cubic La6PbBi [Fm-3m] was studied in GGA-PBEsol, where its logarithmically averaged phonon energy ħω_log equals 7.9 meV, its defect-free London length λL equals 66 nm, its ξ_clean equals 49 nm, its relative width of the superconducting gap distribution on the Fermi surface equals 16 % and its product λ⟨ω²⟩ of EPC constant and mean square phonon frequency equals 74 meV².
Within r²SCAN+rVV10, hexagonal Mn2PCl [P-6m2] is found to have a largest atomic magnetic moment of 4.02 μB, a magnetisation μ0M of 0.00 T and a ferromagnetic stabilization energy relative to the lowest competing magnetic order of -222.3 meV per magnetic atom.
Within r²SCAN, orthorhombic NaCdF3 [Cmcm] is found to have a calculated density of 4.75 g/cc, an energy above the lowest-energy combination of other phases of 42 meV/atom and an E_coh of 3.59 eV/atom.
A two-dimensional crystal of platinum diselenide (PtSe2) (two layers, parallel, Se over a deeper Se) was studied in PBE+D3(BJ), where its interlayer binding energy of the bilayer equals 0.563 J/m².
monoclinic lead squarate (PbC4O4) [C2/m] was studied in r²SCAN, where its calculated density equals 3.96 g/cc, its energy above the lowest-energy combination of other phases equals 393 meV/atom and its E_coh equals 5.62 eV/atom.
NiCoSe2 [Cm] was studied in r²SCAN, where its calculated density equals 5.94 g/cc, its energy above the lowest-energy combination of other phases equals 118 meV/atom, its E_coh equals 3.82 eV/atom and its total DOS at the Fermi energy equals 0.06 per eV per atom.
tetragonal ZrGeSb [P4/nmm] (on the lattice of TiGeSb) was studied in rev-vdW-DF2, where its electronic density of states near the Fermi level (within about 0.2 eV) equals 0.311 states/eV per atom.
Within GGA-PBE, orthorhombic LaFeNi4 [Cmmm] is found to have a formation energy of -0.23 eV/atom. When LaFeNi4 (CaCu5 type, P6/mmm) is measured, the formation enthalpy is -129.7 kJ/mol (298 K, calorimetry).
Within GGA-PBEsol, tetragonal AlB2N3 [I-4m2] (+1% biaxial strain in the (100) plane) is found to have an E_strained − E_unstrained of 3.391 meV/atom and a mean biaxial stress (tension positive) of 7.488 GPa.
Within GGA-PBE, cubic MgNiAl2 [Fm-3m] is found to have a calculated density of 3.86 g/cc, an energy above the lowest-energy combination of other phases of 265 meV/atom, an E_coh of 3.40 eV/atom and a total DOS at the Fermi energy of 0.46 per eV per atom.
Within r²SCAN, rhombohedral Sr4Co2Fe2O11 [R-3m] is found to have a calculated density of 5.09 g/cc and an E_coh of 5.20 eV/atom.
aluminum arsenide (AlAs) (-1% biaxial strain in the (111) plane) was studied in GGA-PBE, where its effective mass of electrons equals 0.32 m_e. In the lab, unstrained AlAs (F-43m) shows an electron mass of 0.71 m_e (density-of-states, X minimum).